Simulation summary

Ba3Sr2Pd2 (C2/m)
functional: DFT (r2SCAN)
5p orbital population per Ba atom (occupied states): 6.0
Ba 5p-band center vs. EF (occupied states): -14.36 eV
4d orbital population per Pd atom (occupied states): 9.7
Pd 4d-band center vs. EF (occupied states): -2.77 eV

Sc3Ni4Sn2Si2 (Immm)
functional: DFT (r2SCAN)
5p orbital population per Sn atom (occupied states): 3.2
Sn 5p-band center vs. EF (occupied states): -2.73 eV
3p orbital population per Si atom (occupied states): 3.2
Si 3p-band center vs. EF (occupied states): -3.57 eV

K2Zn6O7 (P42/mnm)
functional: DFT (r2SCAN)
3p orbital population per K atom (occupied states): 6.0
mean energy of the filled potassium 3p states measured from the valence band edge: -12.81 eV
3d orbital population per Zn atom (occupied states): 9.9
mean energy of the filled zinc 3d states measured from the valence band edge: -5.19 eV
2p orbital population per O atom (occupied states): 5.4
mean energy of the filled oxygen 2p states measured from the valence band edge: -2.97 eV

Sc6VBi2 (P-62m)
functional: DFT (r2SCAN)
6p orbital population per Bi atom (occupied states): 4.1
Bi 6p-band center vs. EF (occupied states): -3.08 eV